Gd4Al4O11 (P1, no. 1) by r²SCAN => magnetic moment per formula unit 0.00 μB
KAuSn2Sb (I4mm) by GGA-PBE => magnetic moment per formula unit 0.00 μB
PdSnTe (Pbca, no. 61) by r²SCAN => magnetic moment per formula unit 0.00 μB
hedenbergite (CaFeSi2O6) by WC (remark: other calculations of this phase find no net moment) => magnetic moment per formula unit 4.0 μB
YMgIr4 (F-43m) by r²SCAN => magnetic moment per formula unit 0.00 μB
GaNbTe (I4/mmm, no. 139) by r²SCAN => magnetic moment per formula unit 0.11 μB
LaHoAl4 (P6/mmm) by r²SCAN (remark: 4f moments left out) => magnetic moment per formula unit 0.00 μB
GaS2 (P21/c, no. 14) by r²SCAN+rVV10 => magnetic moment per formula unit 0.00 μB
NH4MnAs3S6 (R3, no. 146) by r²SCAN => magnetic moment per formula unit 0.00 μB
CdBe4Te5 (I-4m2, no. 119) by HSE => magnetic moment per formula unit 0.00 μB
Mn5Fe2 (Cmmm, no. 65) by r²SCAN => magnetic moment per formula unit 0.00 μB
Mo2BC (Cmcm, no. 63) by GGA-PBEsol => magnetic moment per formula unit 0.00 μB